Calculated properties

Mn2VBr6 (C2/m) was studied in r2SCAN+U+rVV10, where its unit cell volume (Z = 2) equals 477.0 Å³.
Within DFT-r2SCAN, monoclinic IrGeAs (P2₁/c) is found to have a unit cell volume (Z = 4) of 204.6 Å³ and a volume per atom of 17.05 Å³.
Within DFT-PBEsol, orthorhombic NiCuSn₈ (C222) is found to have a unit cell volume of 454.7 Å³ and a number of formula units Z of 2.
SiC3 (Imm2) was studied in DFT-r2SCAN, where its unit cell volume equals 129.5 Å³, its number of formula units Z equals 4 and its volume per atom equals 8.094 Å³.
Within PET-OMat-S (machine-learned potential), HfAl (P4/mmm) is found to have a unit cell volume (2 atoms) of 37.59 Å³.
Within DFT-r2SCAN, orthorhombic NbSi (Pnma) is found to have a unit cell volume (8 atoms) of 122.9 Å³ and a volume per atom of 15.36 Å³.
Within MACE-MPA-0 (machine-learned potential), cubic MoFe₃ (Pm3̄m) is found to have a unit cell volume (Z = 1) of 46.43 Å³ and a volume per atom of 11.61 Å³.
Within DFT-r2SCAN, Cd2SnO4 (C2/m) is found to have a unit cell volume of 186.8 Å³ and a number of formula units Z of 2.